Computed values

When a Te-on-Cd antisite in ordered Mg₀.₇₅Cd₀.₂₅Te [P4̄3m] is calculated with r2SCAN+rVV10 with HSE06 band edges, the charge-state transition level (2+/+) referenced to the VBM is 0.39 eV, the charge-state transition level (2+/+) under the CBM is 2.36 eV, the charge-state transition level (+/0) referenced to the VBM is 0.82 eV, the charge-state transition level (+/0) under the CBM is 1.94 eV, the charge-state transition level (0/-) referenced to the VBM is 1.94 eV and the charge-state transition level (0/-) under the CBM is 0.81 eV. When a Pt substitutional on Ir (site 1 of 2) in Sc₂Ir₃Rh₃B₄ [P2/m] (substitution level 1/6) is calculated with LDA (remark: doubtful: it includes the strain energy of another functional's geometry), the substitution energy E_sub is 0.10 eV. When Ba4Au3 [R-3m] is calculated with r²SCAN, the CIELAB lightness is 70, the a* (CIELAB colour) is 10, the CIELAB yellow-blue coordinate b* is 7 and the CIELAB chroma C* is 12. When Ba₄IrS₆ [R3̄c] is calculated with LAK, the 589 nm reflectivity is 19.07 %, the 589 nm refractive index is 2.549, the Im(ñ) at 589 nm is 0.046, the 193 nm refractive index is 2.046 and the Im(ñ) at 193 nm is 1.437.